According to r2SCAN+rVV10, Cs(O₂)₄ (Immm, orthorhombic) has a shortest O–O distance of 1.22 Å and a minimum cesium–oxygen bond distance d_min of 3.29 Å.
At the r2SCAN+D3(BJ) level, HfSn₃S₄Se₂Te₂ (Cm, monoclinic) ((001) plane strained biaxially by -0.8%) shows a DOS within ~0.4 eV of E_F of 0.193 states/eV per atom, an elastic strain energy of 0.710 meV atom⁻¹ and an average in-plane stress (tensile positive) of -0.466 GPa.
At the MACE-MPA-0+D3(BJ) (machine-learned potential) level, hafnium monosulfide (HfS) (I4₁md, tetragonal) ((001) plane strained biaxially by -2%) shows a lowest zone-centre optic mode frequency (negative when imaginary) of 100.5 1/cm.
According to r2SCAN+rVV10, TlGeCl₂F (P2₁/m, monoclinic) has an electron m* (∥ b) of 0.37 m₀, a m_e* at 7° from c of 0.71 m₀ and an electron effective mass m* along a direction tilted 7° from the reciprocal axis a* of 2.2 m₀.